DFT results

Rb₂BiNpTe₄ [P2/m, monoclinic] / r2SCAN+rVV10 / mean atoms-in-molecules (AIM) basin volume for Rb 30.1 Å^3 / mean atoms-in-molecules (AIM) basin volume for Bi 27.0 Å^3 / mean atoms-in-molecules (AIM) basin volume for Np 24.3 Å^3 / mean atoms-in-molecules (AIM) basin volume for Te 49.3 Å^3
K₂TeBr₄ [I4/mmm, tetragonal] / r2SCAN+rVV10 / mean atoms-in-molecules (AIM) basin volume for K 21.7 Å^3 / mean atoms-in-molecules (AIM) basin volume for Te 37.7 Å^3 / mean atoms-in-molecules (AIM) basin volume for Br 39.5 Å^3